DFT results

Compound & Symmetry & System & Method & Remark & Result \\
\hline
Ca$_{3}$Cu$_{4}$Al$_{2}$ & C2/m, monoclinic & - & r²SCAN & - & ε″ (interband, 3 eV) 3.8; ε″ (interband, 5 eV) 5.4 \\
Cs$_{2}$UOI$_{5}$ & I4mm, tetragonal & - & r²SCAN+U & - & average Bader charge of Cs 0.87 e; average Bader charge of U 2.29 e; average Bader charge of O -0.97 e; average Bader charge of I -0.61 e \\
Li$_{5}$AgIn$_{2}$Al$_{4}$Se$_{12}$ & I$\bar{4}$, tetragonal & - & r²SCAN & - & effective mass of electrons 0.28 mₑ \\
ordered In$_{0.25}$Al$_{0.75}$As & P$\bar{4}$3m, cubic & As interstitial ($\mathrm{As_{i}}$), Δμ at the growth limit of lowest defect ΔH$_{f}$ & r²SCAN with HSE06 band edges & further charges may be stable & charge-state +3 formation energy (E$_{F}$ at the VB maximum) 2.40 eV; charge-state +2 formation energy (E$_{F}$ at the VB maximum) 2.63 eV; charge-state +1 formation energy (E$_{F}$ at the VB maximum) 2.07 eV; charge-state 0 formation energy (E$_{F}$ at the VB maximum) 3.32 eV; charge-state -1 formation energy (E$_{F}$ at the VB maximum) 4.53 eV \\
RbTmO$_{2}$ & R$\bar{3}$m, rhombohedral & - & r²SCAN & - & formation energy -2.88 eV atom⁻¹ \\
PbTa on amorphous HfO2 & - & - & r²SCAN with HSE06 band edges & a learned potential made the glass; doubtful & Schottky barrier Φ$_{p}$ 3.528 eV \\
GaCrV$_{3}$Se$_{8}$ & R3m, rhombohedral & - & r²SCAN & - & distance to the convex hull 0.0 meV per atom; atomisation energy per atom 4.03 eV atom⁻¹; calculated density 5.43 g/cm3 \\
ScTiCu4ZnGa & P4/mmm & - & r²SCAN & - & interband ε$_{2}$ averaged over 800–2500 nm 30 \\
PtAuAg2 & R3m & - & MACE-MPA-0 (machine-learned potential) & - & bulk modulus B 128 GPa \\
NaDyTe$_{2}$ & R$\bar{3}$m, rhombohedral & - & r²SCAN+rVV10 shifted to the HSE06 gap & - & real part of the refractive index at 589 nm with the electric field perpendicular to c 3.00; c-axis refractive index at 589 nm 2.70 \\
TiIrGe & P$\bar{6}$m2, hexagonal & uniaxial strain ∥ [0001]: -0.75% & PET-OMat-S (machine-learned potential) & - & volume 15.2 Å³/atom \\
dipotassium rhodizonate (KC$_{3}$O$_{3}$) & - & valence-band holes & r²SCAN with spin–orbit coupling & The undoped crystal's own electrons and holes change the coefficient by 10 μV/K or more up to 10¹⁸ per cm³ at 900 K, and the second set's often at heavier doping and lower temperature too. Those values hang on the gap, and on giving electrons and holes the same relaxation time. r2SCAN usually makes a gap too narrow. HSE06 gives these bands a gap of 1.79 eV; The holes are so heavy that they may hop rather than move in bands, which the calculation assumes & thermopower at 900 K for a doping level of 1e+18 cm⁻³ 609 μV K⁻¹; thermopower at 900 K for a doping level of 1e+19 cm⁻³ 589 μV K⁻¹; thermopower at 900 K for a doping level of 1e+20 cm⁻³ 393 μV K⁻¹; thermopower at 900 K for a doping level of 1e+21 cm⁻³ 191 μV K⁻¹ \\
ordered Hg$_{0.25}$Cd$_{0.75}$S & P$\bar{4}$3m, cubic & - & r²SCAN and r²SCAN+rVV10 & - & static dielectric constant κ 11.4 \\
Ag$_{3}$MgF$_{7}$ & C2/m, monoclinic & - & r²SCAN & without LO-TO splitting & highest Γ-point phonon frequency 461 cm-1 \\
PbSiCSn & R3m & - & GGA-PBEsol & - & lowest optical phonon frequency at Γ (imaginary shown as negative) 17.70 cm-1 \\
Cs$_{2}$Co$_{3}$F$_{8}$ & C2/m, monoclinic & - & r²SCAN+U & - & net magnetization 0.69 Bohr magnetons per atom \\
CoSi2 on Si(110), with segregated Ag & - & - & r²SCAN & - & interfacial energy σ 1.33 J m⁻² \\
AlSb & F-43m & - & r²SCAN+rVV10 & - & Al 3p orbital occupancy per atom 1.9; Sb 5s orbital occupancy per atom 1.4; normalized first moment of the occupied Sb 5s projected density of states about the VBM -9.44 eV; Sb 5p orbital occupancy per atom 3.6; normalized first moment of the occupied Sb 5p projected density of states about the VBM -2.56 eV \\
AgZn$_{2}$InS$_{4}$ & I$\bar{4}$, tetragonal & - & HSE06 with spin-orbit coupling where it matters, averaged at 300 K, over all directions & - & avg. m$_{h}$* at the HSE06 level 0.88 mₑ \\
Hf$_{2}$TaCo & P4/mmm, tetragonal & - & r²SCAN & - & unscreened plasma energy of the conduction electrons 4.49 eV; smallest eigenvalue of the unscreened plasma frequency tensor 3.11 eV; lowest plasmon energy 18.85 eV; localized surface plasmon resonance quality factor −ε$_{1}$/ε$_{2}$ at 633 nm 0.26; solar absorptance at zero transmittance 40 %; luminous transmittance T$_{lum}$ for a 10 nm thin film 23 % \\
In4Ga2Te3Se3 & P3m1 & - & HSE06+D3 & - & lattice constant a 4.093 Å; unit cell dimension c 25.97 Å; calculated density 5.369 g/cm3; mean NN distance 2.658 Å; minimum first-shell distance around In 2.614 Å; longest In–neighbour distance in the first coordination sphere 2.792 Å \\
RbMnOsO$_{6}$ & P312, trigonal & - & r²SCAN shifted to the HSE06 gap & - & refractive index in the long-wavelength limit 2.32; ion-clamped dielectric constant 5.37; refractive index at 589 nm 2.53; Δn(λ → ∞) 0.361; Δn at 589 nm 0.524; E$_{onset}$ (direct absorption, α = 1/μm) 1.81 eV \\
ZrO$_{2}$(100) [Pca2$_{1}$] on a CaZnF$_{4}$(001) [I4$_{1}$/a] substrate & - & - & r²SCAN+rVV10 & - & interfacial work of separation 2.09 J m⁻²; shortest distance across the interface 2.02 Å; potential step due to the interface dipole -0.15 eV \\
BaPdAs$_{2}$ & Cmcm, orthorhombic & - & r²SCAN with spin–orbit coupling & The undoped crystal's own electrons and holes change the coefficient by 10 μV/K or more up to 10²¹ per cm³ at 300 K, up to 10²¹ at 600 K and up to 10²¹ at 900 K, and the second set's often at heavier doping and lower temperature too. Those values, of which some even have their sign reversed, hang on the overlap, and on giving electrons and holes the same relaxation time. r2SCAN can close a real gap & S$_{c}$ (undoped, 600 K) -13 μV K⁻¹; S$_{c}$ (undoped, 900 K) -21 μV K⁻¹ \\
HCdOF & - & (010) film, about 11 Å thick (on the ordered crystal's own axes), with Br for the outermost F & PBEsol+D3(BJ) & - & ionisation energy 6.38 eV \\
VPt$_{6}$Ag & P4/mmm, tetragonal & - & r²SCAN & - & quadrupole asymmetry parameter for vanadium 0.00; principal EFG component V$_{zz}$ at the Ag site 3.06 ×10²¹ V/m²; quadrupole asymmetry parameter for silver 0.00 \\
ThTcCo & Imma, orthorhombic & temperature: 1200 & PET-OMat, by classical dynamics at 300 K & - & linear thermal expansion coefficient at 300 K from molecular dynamics with a universal interatomic potential 10.5 ppm/°C \\
Cu$_{4}$TiS$_{4}$ & I$\bar{4}$2m, tetragonal & valence-band holes & HSE06 with spin–orbit coupling & - & maximum S²σ/τ at 300 K 18 ×10¹⁰ W/(m K² s); maximum S²σ/τ at 600 K 38 ×10¹⁰ W/(m K² s); maximum S²σ/τ at 900 K 48 ×10¹⁰ W/(m K² s) \\
MgCdSi$_{2}$As$_{4}$ & I$\bar{4}$, tetragonal & P on the Si site ($\mathrm{P_{Si}}$), 2d site at (0, 0.5, 0.75), at the chemical potential limit giving the lowest defect formation energy & r²SCAN with HSE06 band edges & further charges may be stable & formation energy (E$_{F}$ = E$_{g}$/2) 1.21 eV \\
CaMn$_{2}$P$_{2}$ & P$\bar{3}$m1, trigonal & - & GGA-PBEsol & - & net magnetization 0.68 Bohr magnetons per atom \\
CuAuGaAlTe$_{4}$ & I$\bar{4}$, tetragonal & temperature: 600, bands: hse06, carriers: holes, doping: 19 & phonons at Γ and the response to a field (r²SCAN) & - & total (electronic + ionic) dielectric constant passed to AMSET 13.5; ħω_po 20 meV \\
BaMg2MnH8 & P-3m1 & - & r²SCAN & - & distance to the convex hull 0.0 meV per atom; atomisation energy per atom 2.66 eV atom⁻¹; calculated density 3.25 g/cm3 \\